## La5Si3/ZnO (000-1) contact
DFT-r2SCAN results
areal energy density of the interface: -4.00 J/m^2

## Pt7Cu on AlN(000-1)
DFT-r2SCAN results
areal energy density of the interface: 1.55 J/m^2

## Gd5Si3/ZnO (000-1) contact
DFT-r2SCAN results
areal energy density of the interface: -3.88 J/m^2

## Ta5Si3/AlN (000-1) contact
DFT-r2SCAN results
areal energy density of the interface: 2.82 J/m^2

## NiAs/AlGaN2 (000-1) contact
DFT-r2SCAN results
areal energy density of the interface: 1.94 J/m^2

## ScCo/AlSb (001) contact
DFT-r2SCAN results
areal energy density of the interface: 0.39 J/m^2

## ErSi on Ga2AsSb(110)
DFT-r2SCAN results
areal energy density of the interface: 0.18 J/m^2

## ZrC/Ge (111) contact
DFT-r2SCAN results
areal energy density of the interface: 0.58 J/m^2